{"formula": "CaTa7O9", "sg": "P4/mmm, tetragonal", "case": "lattice fixed to that of BaTa7O9", "xc": "HSE", "calculated E_g [eV]": 0.0}
{"formula": "Nd2O2(O2)", "sg": "C2/m, monoclinic", "xc": "r²SCAN", "elastic stiffness C46 [GPa]": 12.1}
{"formula": "BaPd2In5", "sg": "Immm, orthorhombic", "xc": "r²SCAN", "shear modulus [GPa]": 31.0, "elastic modulus [GPa]": 79.6, "transverse contraction ratio": 0.28, "density ρ [g cm⁻³]": 7.84, "incompressibility K [GPa]": 60.2, "universal anisotropy": 0.20}
{"formula": "amorphous Ga17Sb15Te62Se6", "xc": "r2SCAN with HSE06's shift", "remark": "a learned potential made the glass", "n at 1550 nm": 4.364}